PBEsol+DMFT predicts that monoclinic HfMo2Ti2S5Se5 (Cm) has a γel of 28.88 mJ/(mol K²).